[r2SCAN] MgCa₂BaSi₂O₈ (P3̄, no. 147): ΔH_f = -3.27 eV/atom
[r2SCAN+rVV10] CsSeCN (P4/nmm, no. 129): ΔH_f = -0.44 eV/atom
[r2SCAN] Ag₅Pd₂La₁₂ (Immm, no. 71), non-spin-polarized: ΔH_f = -0.26 eV/atom
[LDA] Cd₄Au₃Rh (P4/mmm, no. 123): ΔH_f = -0.16 eV/atom
[r2SCAN+rVV10] AuCs₂Br (Fm3̄m, no. 225): ΔH_f = -1.17 eV/atom
[r2SCAN+rVV10] ThGeSe (Imm2, no. 44): ΔH_f = -1.47 eV/atom
[r2SCAN] NaBe2(BO3)F2 (P21): ΔH_f = -2.98 eV/atom
[r2SCAN] rock-salt ZrN: ΔH_f = -1.94 eV/atom [expt.: formation enthalpy -365.5 kJ/mol (B1)]